compound  space group  theory  resistivity at 600 K by DMFT [μΩ cm]  Seebeck coefficient at 600 K by DMFT [μV/K]
Mn₃Sn₂  Pnma, No. 62  r2SCAN+DMFT at 600 K with a fixed double counting, paramagnetic, with an assumed rate for phonons  237  4.4